DFT results

Within r²SCAN with HSE06 band edges, interstitial N in Ca2ZnN2 [I4/mmm] is found to have a transition level ε(0/+) measured from the VBM of 0.42 eV, a transition level ε(0/+) measured down from the CBM of 1.23 eV, a transition level ε(-/0) measured from the VBM of 1.04 eV and a transition level ε(-/0) measured down from the CBM of 0.61 eV. Within HSE06, gallium on the tin site in AlSnSbO₆ [P3̄1c] (remark: further charges may be stable) is found to have a transition level ε(-/0) measured from the VBM of 0.94 eV and a transition level ε(-/0) measured down from the CBM of 2.62 eV. Within r²SCAN+rVV10 with HSE06 band edges, nickel on the tungsten site in tungsten molybdenum selenide W₂MoSe₆ [P6̄m2] is found to have a transition level ε(2-/-) measured from the VBM of 1.16 eV and a transition level ε(2-/-) measured down from the CBM of 0.37 eV. Si on P's site in hexagonal Li3P [P63/mmc] was studied in r²SCAN with HSE06 band edges, where its transition level ε(0/+) measured from the VBM equals 0.25 eV, its transition level ε(0/+) measured down from the CBM equals 1.05 eV, its transition level ε(-/0) measured from the VBM equals 0.82 eV and its transition level ε(-/0) measured down from the CBM equals 0.48 eV. Within DD-RSH-CAM, interstitial hydrogen in tungsten sulfoselenide (WSeS) [P3̄m1] is found to have a transition level ε(0/+) measured from the VBM of 1.09 eV, a transition level ε(0/+) measured down from the CBM of 0.31 eV, a transition level ε(-/0) measured from the VBM of 1.25 eV and a transition level ε(-/0) measured down from the CBM of 0.15 eV. Within HSE06, indium on the tin site in barium tin oxide BaSn₂O₃ [C2/c] (remark: further charges may be stable) is found to have a transition level ε(-/0) measured from the VBM of 0.65 eV and a transition level ε(-/0) measured down from the CBM of 1.08 eV. Within r²SCAN with HSE06 band edges, tin on the indium site in indium titanium oxide In₂Ti₂O₇ [C2/m] (remark: further charges may be stable) is found to have a transition level ε(-/+) measured from the VBM of 4.03 eV and a transition level ε(-/+) measured down from the CBM of 0.84 eV. Within r²SCAN+rVV10 with HSE06 band edges, copper on the mercury site in copper mercury aluminum telluride CuHg₂AlTe₄ [Pmn2₁] is found to have a transition level ε(-/0) measured from the VBM of 0.03 eV and a transition level ε(-/0) measured down from the CBM of 0.98 eV. Within HSE06, a sulfur interstitial in silver copper sulfide (AgCuS) [Cmcm] (remark: further charges may be stable) is found to have a transition level ε(2-/0) measured from the VBM of 0.92 eV and a transition level ε(2-/0) measured down from the CBM of 0.11 eV. Within HSE06, chlorine on the oxygen site in barium tungstate-II (site 4e at 0.14 0.75 0.71) is found to have a transition level ε(0/+) measured from the VBM of 3.73 eV and a transition level ε(0/+) measured down from the CBM of 1.41 eV. Within r²SCAN with HSE06 band edges, a selenium interstitial in chalcopyrite copper gallium diselenide is found to have a transition level ε(0/+) measured from the VBM of 0.30 eV and a transition level ε(0/+) measured down from the CBM of 1.05 eV. Within HSE06, phosphorus on the sulfur site in zirconium disulfide (ZrS₂) [P6₃mc] (site 2b at 1/3 2/3 0.38) (remark: further charges may be stable) is found to have a transition level ε(-/+) measured from the VBM of 0.63 eV and a transition level ε(-/+) measured down from the CBM of 1.15 eV. A cadmium vacancy in ordered Cd₀.₂₅Zn₀.₇₅S [P4̄3m] was studied in r²SCAN with HSE06 band edges (remark: further charges may be stable), where its transition level ε(2+/3+) measured from the VBM equals 0.02 eV, its transition level ε(2+/3+) measured down from the CBM equals 2.92 eV, its transition level ε(0/2+) measured from the VBM equals 0.60 eV, its transition level ε(0/2+) measured down from the CBM equals 2.34 eV, its transition level ε(2-/-) measured from the VBM equals 1.29 eV and its transition level ε(2-/-) measured down from the CBM equals 1.65 eV. Within PBE0, a tin–scandium defect pair (Sn_Hf–Sc_Hf) in baddeleyite-type hafnium oxide is found to have a transition level ε(0/2+) measured from the VBM of 0.57 eV, a transition level ε(-/0) measured from the VBM of 0.93 eV and a transition level ε(3-/-) measured from the VBM of 5.08 eV. Potassium on the barium site in BaMgAsF [P4/nmm] was studied in HSE06, where its transition level ε(-/0) measured from the VBM equals 0.09 eV and its transition level ε(-/0) measured down from the CBM equals 2.11 eV. Magnesium on the aluminum site in CaAl₂SiO₆ [Cc] (site 4a at 0.01 0.41 0.52) was studied in HSE06, where its transition level ε(-/0) measured from the VBM equals 1.12 eV and its transition level ε(-/0) measured down from the CBM equals 5.53 eV. Nitrogen on the oxygen site in barium aluminum oxide BaAl₄O₇ [Pmn2₁] (site 4b at 0.22 0.86 0.33) was studied in r²SCAN with HSE06 band edges, where its transition level ε(2+/3+) measured from the VBM equals 1.17 eV, its transition level ε(2+/3+) measured down from the CBM equals 4.89 eV, its transition level ε(-/0) measured from the VBM equals 2.49 eV and its transition level ε(-/0) measured down from the CBM equals 3.57 eV. An oxygen interstitial in potassium thallium oxide KTlO₂ [R3̄m] was studied in r²SCAN with HSE06 band edges, where its transition level ε(0/+) measured from the VBM equals 0.99 eV and its transition level ε(0/+) measured down from the CBM equals 1.09 eV. Titanium on the aluminum site in barium aluminum fluoride Ba₃AlF₉ [Pnma] was studied in HSE06, where its transition level ε(3-/2-) measured from the VBM equals 8.54 eV and its transition level ε(3-/2-) measured down from the CBM equals 0.41 eV. A chlorine interstitial in uranyl chloride (UO₂Cl₂) [Pnma] was studied in HSE06 (remark: further charges may be stable), where its transition level ε(+/3+) measured from the VBM equals 0.20 eV, its transition level ε(+/3+) measured down from the CBM equals 3.23 eV, its transition level ε(0/+) measured from the VBM equals 2.06 eV, its transition level ε(0/+) measured down from the CBM equals 1.38 eV, its transition level ε(-/0) measured from the VBM equals 2.11 eV and its transition level ε(-/0) measured down from the CBM equals 1.32 eV. A vanadium vacancy in aluminum vanadate (AlVO₄) [P1̄] (site 2i at 0.0 0.5 0.76) was studied in HSE06 (remark: further charges may be stable), where its transition level ε(0/+) measured from the VBM equals 2.60 eV, its transition level ε(0/+) measured down from the CBM equals 2.12 eV, its transition level ε(-/0) measured from the VBM equals 2.86 eV, its transition level ε(-/0) measured down from the CBM equals 1.86 eV, its transition level ε(2-/-) measured from the VBM equals 3.75 eV and its transition level ε(2-/-) measured down from the CBM equals 0.96 eV. Within r²SCAN with HSE06 band edges, nitrogen on the oxygen site in sodium erbium oxide NaErO₂ [C2/c] (site 8f at 0.23 0.31 0.71) (remark: 4f levels left out) is found to have a transition level ε(0/+) measured from the VBM of 1.30 eV and a transition level ε(0/+) measured down from the CBM of 4.57 eV. Germanium on the beryllium site in Ag₂BeGeS₄ [I4̄] was studied in DD-RSH-CAM (remark: further charges may be stable), where its transition level ε(0/2+) measured from the VBM equals 1.72 eV, its transition level ε(0/2+) measured down from the CBM equals 1.42 eV, its transition level ε(2-/0) measured from the VBM equals 3.06 eV and its transition level ε(2-/0) measured down from the CBM equals 0.09 eV. C on O's site in Ba4B2ON4 [Cmce] was studied in r²SCAN with HSE06 band edges, where its transition level ε(3+/4+) measured from the VBM equals 1.27 eV, its transition level ε(3+/4+) measured down from the CBM equals 2.73 eV, its transition level ε(0/+) measured from the VBM equals 1.60 eV, its transition level ε(0/+) measured down from the CBM equals 2.41 eV, its transition level ε(-/0) measured from the VBM equals 2.49 eV and its transition level ε(-/0) measured down from the CBM equals 1.52 eV. N vacancy in Ge3N4 [P31c] (site 6c at 0.0 0.68 0.04) was studied in DD-RSH-CAM (remark: further charges may be stable), where its transition level ε(0/+) measured from the VBM equals 2.52 eV, its transition level ε(0/+) measured down from the CBM equals 2.00 eV, its transition level ε(-/0) measured from the VBM equals 3.15 eV, its transition level ε(-/0) measured down from the CBM equals 1.37 eV, its transition level ε(2-/-) measured from the VBM equals 4.37 eV and its transition level ε(2-/-) measured down from the CBM equals 0.15 eV. Sr vacancy in Sr2MgUO6 [P21/c] was studied in HSE06, where its transition level ε(2-/+) measured from the VBM equals 1.15 eV and its transition level ε(2-/+) measured down from the CBM equals 2.88 eV. Within HSE06, a lithium–iron defect pair (Li_Ga–Fe_Ga) in gallium nitride (GaN) is found to have a transition level ε(0/+) measured from the VBM of 0.14 eV, a transition level ε(0/+) measured down from the CBM of 3.05 eV, a transition level ε(-/0) measured from the VBM of 0.64 eV, a transition level ε(-/0) measured down from the CBM of 2.55 eV, a transition level ε(2-/-) measured from the VBM of 1.34 eV and a transition level ε(2-/-) measured down from the CBM of 1.86 eV. Within HSE06, fluorine on the oxygen site in yttrium molybdate (Y₂Mo₃O₁₂) [P4̄2₁m] (site 8f at 0.04 0.81 0.1) is found to have a transition level ε(0/+) measured from the VBM of 4.12 eV and a transition level ε(0/+) measured down from the CBM of 0.91 eV. Tin on the indium site in scandium indium selenide ScInSe₂ [R3m] was studied in r²SCAN+rVV10 with HSE06 band edges, where its transition level ε(-/0) measured from the VBM equals 0.00 eV and its transition level ε(-/0) measured down from the CBM equals 0.39 eV. Al on Mg's site in MgZnSe2 [P3m1] was studied in HSE06, where its transition level ε(0/+) measured from the VBM equals 2.74 eV and its transition level ε(0/+) measured down from the CBM equals 0.04 eV. Within r²SCAN with HSE06 band edges, Zr on Sc's site in ScAl3C3 [P63/mmc] is found to have a transition level ε(0/+) measured from the VBM of 0.73 eV and a transition level ε(0/+) measured down from the CBM of 0.01 eV. Within HSE06, a silicon–chlorine defect pair (Si_Zr–Cl_O) in monoclinic zirconia [P2₁/c] is found to have a transition level ε(-/+) measured from the VBM of 4.87 eV.